{"formula": "Mg(H2PO2)2·6H2O", "sg": "P42/nmc", "xc": "r²SCAN+rVV10 shifted to the HSE06 gap", "refractive index n (λ → ∞)": 1.50, "optical dielectric constant": 2.24, "n(589 nm)": 1.51, "double refraction at long wavelengths": 0.002, "birefringence (λ = 589 nm)": 0.002, "V_d": 69}
{"formula": "Ca7Ge2NbN9", "sg": "P21/m", "xc": "r²SCAN shifted to the HSE06 gap", "refractive index n (λ → ∞)": 2.30, "optical dielectric constant": 5.31, "n(589 nm)": 2.41, "double refraction at long wavelengths": 0.063, "birefringence (λ = 589 nm)": 0.092, "V_d": 16}
{"formula": "CaF2", "sg": "Pnma", "xc": "r²SCAN shifted to the HSE06 gap", "refractive index n (λ → ∞)": 1.51, "optical dielectric constant": 2.27, "n(589 nm)": 1.51, "double refraction at long wavelengths": 0.004, "birefringence (λ = 589 nm)": 0.004, "V_d": 100, "observed": "CaF2 (Fm-3m): size of the birefringence 0.0025 (evaporated film, from columnar microstructure, optic axis normal to film); CaF2 (fluorite, Fm-3m): electronic permittivity 2.06 (at optical frequencies); CaF2 (phase not stated): refractive index 1.434 (bulk value)"}
{"formula": "CsPaV2O8", "sg": "P-3m1", "xc": "r²SCAN shifted to the HSE06 gap", "refractive index n (λ → ∞)": 1.84, "optical dielectric constant": 3.39, "n(589 nm)": 1.89, "double refraction at long wavelengths": 0.061, "birefringence (λ = 589 nm)": 0.059, "V_d": 23}
{"formula": "Gd2V2O7", "sg": "C2", "xc": "r²SCAN+U shifted to the HSE06 gap", "refractive index n (λ → ∞)": 2.17, "optical dielectric constant": 4.71, "n(589 nm)": 2.48, "double refraction at long wavelengths": 0.532, "birefringence (λ = 589 nm)": 1.114, "photon energy at which the direct absorption coefficient reaches 1 μm⁻¹ [eV]": 2.59}
{"formula": "Zn2NiTa2O8", "sg": "C2/c", "xc": "r²SCAN+U shifted to the HSE06 gap", "refractive index n (λ → ∞)": 2.07, "optical dielectric constant": 4.27, "n(589 nm)": 2.11, "double refraction at long wavelengths": 0.032, "birefringence (λ = 589 nm)": 0.032, "V_d": 36}
{"formula": "Sr5CaTe6", "sg": "C2/m", "xc": "r²SCAN shifted to the HSE06 gap + SOC", "refractive index n (λ → ∞)": 2.33, "optical dielectric constant": 5.42, "n(589 nm)": 2.50, "double refraction at long wavelengths": 0.000, "birefringence (λ = 589 nm)": 0.000, "photon energy at which the direct absorption coefficient reaches 1 μm⁻¹ [eV]": 2.98}
{"formula": "Ba3U2PuO9", "sg": "Cm", "xc": "r²SCAN+U shifted to the HSE06 gap", "refractive index n (λ → ∞)": 2.13, "optical dielectric constant": 4.54, "n(589 nm)": 2.34, "double refraction at long wavelengths": 0.035, "birefringence (λ = 589 nm)": 0.059, "photon energy at which the direct absorption coefficient reaches 1 μm⁻¹ [eV]": 2.25}
{"formula": "ordered Rb0.5Li0.5GaCl4", "sg": "R-3", "xc": "r²SCAN+rVV10 shifted to the HSE06 gap", "refractive index n (λ → ∞)": 1.71, "optical dielectric constant": 2.94, "n(589 nm)": 1.74, "double refraction at long wavelengths": 0.014, "birefringence (λ = 589 nm)": 0.016, "V_d": 45}
{"formula": "Li4MnCr3(PO4)4", "sg": "Pm", "xc": "r²SCAN+U shifted to the HSE06 gap", "refractive index n (λ → ∞)": 1.68, "optical dielectric constant": 2.81, "n(589 nm)": 1.69, "double refraction at long wavelengths": 0.010, "birefringence (λ = 589 nm)": 0.018, "V_d": 52}
{"formula": "ordered W0.5Mo0.5TeSe", "sg": "P-3m1", "xc": "r²SCAN+rVV10 shifted to the HSE06 gap", "refractive index n (λ → ∞)": 3.74, "optical dielectric constant": 14.0, "n(589 nm)": 4.30, "double refraction at long wavelengths": 0.777, "birefringence (λ = 589 nm)": 0.964, "photon energy at which the direct absorption coefficient reaches 1 μm⁻¹ [eV]": 1.57}
{"formula": "SrCu(TeO3)2", "sg": "C2/c", "xc": "r²SCAN shifted to the HSE06 gap", "refractive index n (λ → ∞)": 1.89, "optical dielectric constant": 3.58, "n(589 nm)": 1.93, "double refraction at long wavelengths": 0.141, "birefringence (λ = 589 nm)": 0.163, "V_d": 29}
{"formula": "CaSiP2", "sg": "P41212", "xc": "r²SCAN shifted to the HSE06 gap", "refractive index n (λ → ∞)": 2.92, "optical dielectric constant": 8.53, "n(589 nm)": 3.28, "double refraction at long wavelengths": 0.029, "birefringence (λ = 589 nm)": 0.029, "photon energy at which the direct absorption coefficient reaches 1 μm⁻¹ [eV]": 2.31}
{"formula": "CaNiTi2O6", "sg": "C2/c", "xc": "r²SCAN+U shifted to the HSE06 gap", "refractive index n (λ → ∞)": 2.04, "optical dielectric constant": 4.17, "n(589 nm)": 2.09, "double refraction at long wavelengths": 0.093, "birefringence (λ = 589 nm)": 0.103, "V_d": 28}
{"formula": "Na5Nd4Ge4O16F", "sg": "I-4", "xc": "r²SCAN shifted to the HSE06 gap", "refractive index n (λ → ∞)": 1.76, "optical dielectric constant": 3.09, "n(589 nm)": 1.78, "double refraction at long wavelengths": 0.006, "birefringence (λ = 589 nm)": 0.006, "V_d": 48}
{"formula": "CeHPo", "sg": "P-6m2", "xc": "r²SCAN shifted to the HSE06 gap", "refractive index n (λ → ∞)": 2.80, "optical dielectric constant": 7.83, "n(589 nm)": 3.05, "double refraction at long wavelengths": 0.163, "birefringence (λ = 589 nm)": 0.199, "photon energy at which the direct absorption coefficient reaches 1 μm⁻¹ [eV]": 2.37}